Compound, Symmetry, Functional, Result
orthorhombic Rb₇TeCl₅, "Cmcm, #63", r2SCAN+rVV10, EFG tensor eigenvalue V_zz for Te -12.7 ×10²¹ V/m²; electric field gradient asymmetry η at the tellurium nucleus 0.04
BaAg2CuF6, P21/c, r2SCAN+U, EFG tensor eigenvalue V_zz for Ag 7.01 ×10²¹ V/m²; electric field gradient asymmetry η at the silver nucleus 0.75; EFG tensor eigenvalue V_zz for Ba 9.44 ×10²¹ V/m²; electric field gradient asymmetry η at the barium nucleus 0.16; magnitude of the Ba quadrupole coupling constant 53.9 MHz; max. NQR freq. (Ba) 27.0 MHz
CuMn3Cr8Se16, R3m, DFT (r2SCAN), EFG tensor eigenvalue V_zz for Cu 0.71 ×10²¹ V/m²; electric field gradient asymmetry η at the copper nucleus 0.00; magnitude of the Cu quadrupole coupling constant 3.78 MHz; max. NQR freq. (Cu) 1.89 MHz
tetragonal Fr₃KPo₂, "P4̄m2, #115", r2SCAN+rVV10, EFG tensor eigenvalue V_zz for K 0.27 ×10²¹ V/m²; electric field gradient asymmetry η at the potassium nucleus 0.00; magnitude of the K quadrupole coupling constant 0.393 MHz; max. NQR freq. (K) 0.196 MHz; EFG tensor eigenvalue V_zz for Po 12.3 ×10²¹ V/m²; electric field gradient asymmetry η at the polonium nucleus 0.98
orthorhombic NiPd₃P₂, "Ibam, #72", DFT (r2SCAN), EFG tensor eigenvalue V_zz for Ni -1.69 ×10²¹ V/m²; electric field gradient asymmetry η at the nickel nucleus 0.48; magnitude of the Ni quadrupole coupling constant 6.62 MHz; max. NQR freq. (Ni) 3.43 MHz; EFG tensor eigenvalue V_zz for P -3.69 ×10²¹ V/m²; electric field gradient asymmetry η at the phosphorus nucleus 0.12
orthorhombic CuInO(PO₄), "Pnma, #62", DFT (r2SCAN), EFG tensor eigenvalue V_zz for Cu -11.7 ×10²¹ V/m²; electric field gradient asymmetry η at the copper nucleus 0.14; magnitude of the Cu quadrupole coupling constant 62.2 MHz; max. NQR freq. (Cu) 31.2 MHz; EFG tensor eigenvalue V_zz for In -6.12 ×10²¹ V/m²; electric field gradient asymmetry η at the indium nucleus 0.69
NiCu2Sn4, C2/m, DFT (r2SCAN), EFG tensor eigenvalue V_zz for Ni 0.80 ×10²¹ V/m²; electric field gradient asymmetry η at the nickel nucleus 0.76; magnitude of the Ni quadrupole coupling constant 3.12 MHz; max. NQR freq. (Ni) 1.70 MHz; EFG tensor eigenvalue V_zz for Cu 1.14 ×10²¹ V/m²; electric field gradient asymmetry η at the copper nucleus 0.24
orthorhombic Zn₂BeWN₄, "Pmn2₁, #31", DFT (r2SCAN), EFG tensor eigenvalue V_zz for Zn 2.95 ×10²¹ V/m²; electric field gradient asymmetry η at the zinc nucleus 0.92; magnitude of the Zn quadrupole coupling constant 8.70 MHz; max. NQR freq. (Zn) 2.33 MHz; EFG tensor eigenvalue V_zz for Be 0.095 ×10²¹ V/m²; electric field gradient asymmetry η at the beryllium nucleus 0.67
La2Rh4ZnGe3, P-4m2, DFT (r2SCAN), EFG tensor eigenvalue V_zz for La -3.45 ×10²¹ V/m²; electric field gradient asymmetry η at the lanthanum nucleus 0.38; magnitude of the La quadrupole coupling constant 17.2 MHz; max. NQR freq. (La) 3.63 MHz; EFG tensor eigenvalue V_zz for Zn 1.71 ×10²¹ V/m²; electric field gradient asymmetry η at the zinc nucleus 0.00
CaMn4In8, I4/mmm, DFT (r2SCAN), EFG tensor eigenvalue V_zz for Ca 1.58 ×10²¹ V/m²; electric field gradient asymmetry η at the calcium nucleus 0.00; magnitude of the Ca quadrupole coupling constant 1.56 MHz; max. NQR freq. (Ca) 0.335 MHz; EFG tensor eigenvalue V_zz for Mn -2.24 ×10²¹ V/m²; electric field gradient asymmetry η at the manganese nucleus 0.00
rhombohedral SrNiZnGa, "R3m, #160", DFT (r2SCAN), EFG tensor eigenvalue V_zz for Ga 11.5 ×10²¹ V/m²; electric field gradient asymmetry η at the gallium nucleus 0.00; magnitude of the Ga quadrupole coupling constant 47.5 MHz; max. NQR freq. (Ga) 23.7 MHz
FeRh6Pt5, Immm, DFT (r2SCAN), EFG tensor eigenvalue V_zz for Fe 0.47 ×10²¹ V/m²; electric field gradient asymmetry η at the iron nucleus 0.82
monoclinic Ta₂CrMn₈Al, "Cm, #8", DFT (r2SCAN), EFG tensor eigenvalue V_zz for Cr 1.48 ×10²¹ V/m²; electric field gradient asymmetry η at the chromium nucleus 0.26; magnitude of the Cr quadrupole coupling constant 5.36 MHz; max. NQR freq. (Cr) 2.71 MHz; EFG tensor eigenvalue V_zz for Al -0.83 ×10²¹ V/m²; electric field gradient asymmetry η at the aluminum nucleus 0.23
rhombohedral TlZn₄Sb₃O₁₂, "R3, #146", DFT (r2SCAN), EFG tensor eigenvalue V_zz for Tl 7.80 ×10²¹ V/m²; electric field gradient asymmetry η at the thallium nucleus 0.00; EFG tensor eigenvalue V_zz for Sb -5.02 ×10²¹ V/m²; electric field gradient asymmetry η at the antimony nucleus 0.76; magnitude of the Sb quadrupole coupling constant 65.9 MHz; max. NQR freq. (Sb) 18.1 MHz
triclinic MgSc₂MoO₆, "P1, #1", r2SCAN+U, EFG tensor eigenvalue V_zz for Mg 0.63 ×10²¹ V/m²; electric field gradient asymmetry η at the magnesium nucleus 0.80; magnitude of the Mg quadrupole coupling constant 3.03 MHz; max. NQR freq. (Mg) 0.828 MHz; EFG tensor eigenvalue V_zz for Mo -10.6 ×10²¹ V/m²; electric field gradient asymmetry η at the molybdenum nucleus 0.45
tetragonal Li₂PbGeS₄, "I4̄2m, #121", DFT (r2SCAN), EFG tensor eigenvalue V_zz for Li 0.184 ×10²¹ V/m²; electric field gradient asymmetry η at the lithium nucleus 0.00; magnitude of the Li quadrupole coupling constant 0.178 MHz; max. NQR freq. (Li) 0.089 MHz; EFG tensor eigenvalue V_zz for Pb 2.07 ×10²¹ V/m²; electric field gradient asymmetry η at the lead nucleus 0.00
rhombohedral Cs₂SnTe₃O₁₂, "R3̄m, #166", DFT (r2SCAN), EFG tensor eigenvalue V_zz for Cs -0.078 ×10²¹ V/m²; electric field gradient asymmetry η at the cesium nucleus 0.00; magnitude of the Cs quadrupole coupling constant 0.0065 MHz; max. NQR freq. (Cs) 0.0014 MHz; EFG tensor eigenvalue V_zz for Sn -2.67 ×10²¹ V/m²; electric field gradient asymmetry η at the tin nucleus 0.00
triclinic C₉H₁₆B₉CoP₂, "P1̄, #2", r2SCAN+rVV10, EFG tensor eigenvalue V_zz for Co 12.5 ×10²¹ V/m²; electric field gradient asymmetry η at the cobalt nucleus 0.36; magnitude of the Co quadrupole coupling constant 127 MHz; max. NQR freq. (Co) 26.8 MHz
hexagonal Cr₄GeAsN₂, "P6̄m2, #187", DFT (r2SCAN), EFG tensor eigenvalue V_zz for Ge -16.7 ×10²¹ V/m²; electric field gradient asymmetry η at the germanium nucleus 0.00; magnitude of the Ge quadrupole coupling constant 79.0 MHz; max. NQR freq. (Ge) 13.2 MHz; EFG tensor eigenvalue V_zz for As -7.51 ×10²¹ V/m²; electric field gradient asymmetry η at the arsenic nucleus 0.00
monoclinic C₁₈H₁₇IO₃, "P2₁, #4", r2SCAN+rVV10, EFG tensor eigenvalue V_zz for I 104 ×10²¹ V/m²; electric field gradient asymmetry η at the iodine nucleus 0.04; magnitude of the I quadrupole coupling constant 1730 MHz; max. NQR freq. (I) 519 MHz
monoclinic ordered AgGa₁.₅Al₁.₅, "C2/m, #12", DFT (r2SCAN), EFG tensor eigenvalue V_zz for Ag -3.77 ×10²¹ V/m²; electric field gradient asymmetry η at the silver nucleus 0.54
rhombohedral RbScO₂, "R3̄m, #166", DFT (r2SCAN), EFG tensor eigenvalue V_zz for Rb -16.9 ×10²¹ V/m²; electric field gradient asymmetry η at the rubidium nucleus 0.00; magnitude of the Rb quadrupole coupling constant 54.7 MHz; max. NQR freq. (Rb) 27.4 MHz; EFG tensor eigenvalue V_zz for Sc 3.43 ×10²¹ V/m²; electric field gradient asymmetry η at the scandium nucleus 0.00
hexagonal SrLa₂Ag₆, "P6/mmm, #191", DFT (r2SCAN), EFG tensor eigenvalue V_zz for Sr 2.66 ×10²¹ V/m²; electric field gradient asymmetry η at the strontium nucleus 0.00; magnitude of the Sr quadrupole coupling constant 19.6 MHz; max. NQR freq. (Sr) 3.27 MHz; EFG tensor eigenvalue V_zz for La 1.81 ×10²¹ V/m²; electric field gradient asymmetry η at the lanthanum nucleus 0.00
monoclinic Ca₂CoO₄, "P2₁/c, #14", r2SCAN+U, EFG tensor eigenvalue V_zz for Co 4.72 ×10²¹ V/m²; electric field gradient asymmetry η at the cobalt nucleus 0.35; magnitude of the Co quadrupole coupling constant 47.9 MHz; max. NQR freq. (Co) 10.1 MHz
orthorhombic Sc₅Zn₂Ga₅, "Immm, #71", DFT (r2SCAN), EFG tensor eigenvalue V_zz for Zn 2.79 ×10²¹ V/m²; electric field gradient asymmetry η at the zinc nucleus 0.27; magnitude of the Zn quadrupole coupling constant 8.23 MHz; max. NQR freq. (Zn) 2.43 MHz
monoclinic Sr₂SbO₂Se₂, "C2/m, #12", DFT (r2SCAN), EFG tensor eigenvalue V_zz for Sr 5.19 ×10²¹ V/m²; electric field gradient asymmetry η at the strontium nucleus 0.67; magnitude of the Sr quadrupole coupling constant 38.2 MHz; max. NQR freq. (Sr) 6.14 MHz; EFG tensor eigenvalue V_zz for Sb -12.6 ×10²¹ V/m²; electric field gradient asymmetry η at the antimony nucleus 0.26
cubic ordered V₃Ge₀.₅Si₀.₅, "Pm3̄, #200", DFT (r2SCAN), EFG tensor eigenvalue V_zz for V 2.11 ×10²¹ V/m²; electric field gradient asymmetry η at the vanadium nucleus 0.99; magnitude of the V quadrupole coupling constant 2.66 MHz; max. NQR freq. (V) 0.510 MHz; EFG tensor eigenvalue V_zz for Ge 0.00 ×10²¹ V/m²; EFG tensor eigenvalue V_zz for Si 0.00 ×10²¹ V/m²
SrLaFe2O6, R32, r2SCAN+U, EFG tensor eigenvalue V_zz for Sr 2.17 ×10²¹ V/m²; electric field gradient asymmetry η at the strontium nucleus 0.00; magnitude of the Sr quadrupole coupling constant 16.0 MHz; max. NQR freq. (Sr) 2.67 MHz; EFG tensor eigenvalue V_zz for La 5.16 ×10²¹ V/m²; electric field gradient asymmetry η at the lanthanum nucleus 0.00
La2MgRh4Si3, P-4m2, DFT (r2SCAN), EFG tensor eigenvalue V_zz for La -6.39 ×10²¹ V/m²; electric field gradient asymmetry η at the lanthanum nucleus 0.79; magnitude of the La quadrupole coupling constant 31.8 MHz; max. NQR freq. (La) 6.37 MHz; EFG tensor eigenvalue V_zz for Mg 0.59 ×10²¹ V/m²; electric field gradient asymmetry η at the magnesium nucleus 0.00
monoclinic C₁₄H₈ClCuN₄, "P2/c, #13", r2SCAN+rVV10, EFG tensor eigenvalue V_zz for Cu 5.65 ×10²¹ V/m²; electric field gradient asymmetry η at the copper nucleus 0.49; magnitude of the Cu quadrupole coupling constant 30.1 MHz; max. NQR freq. (Cu) 15.6 MHz; EFG tensor eigenvalue V_zz for Cl -6.78 ×10²¹ V/m²; electric field gradient asymmetry η at the chlorine nucleus 0.94
NaScNb(PO4)3, R3c, DFT (r2SCAN), EFG tensor eigenvalue V_zz for Na -0.74 ×10²¹ V/m²; electric field gradient asymmetry η at the sodium nucleus 0.00; magnitude of the Na quadrupole coupling constant 1.86 MHz; max. NQR freq. (Na) 0.929 MHz; EFG tensor eigenvalue V_zz for Sc 0.58 ×10²¹ V/m²; electric field gradient asymmetry η at the scandium nucleus 0.00
tetragonal Zr₂MnIr, "P4/mmm, #123", DFT (r2SCAN), EFG tensor eigenvalue V_zz for Zr -4.13 ×10²¹ V/m²; electric field gradient asymmetry η at the zirconium nucleus 0.88; magnitude of the Zr quadrupole coupling constant 17.6 MHz; max. NQR freq. (Zr) 4.74 MHz; electric field gradient asymmetry η at the manganese nucleus 0.00